According to r2SCAN+U, nickel dinitrate (Ni(NO₃)₂) (Pa3̄, #205) has an effective density of states at the valence band edge at 300 K of 2.5e+20 cm^-3, a spacing between the uppermost valence band and the next one of like spin of 0.00 eV and an energy separation between the spin-up and spin-down valence-band maxima of 0.69 eV.
According to r²SCAN, HfTiN₂ (I4₁/amd, #141) has a first moment of the normalized hafnium partial phonon density of states of 151 cm-1, a first moment of the normalized titanium partial phonon density of states of 213 cm-1 and a first moment of the normalized nitrogen partial phonon density of states of 511 cm-1.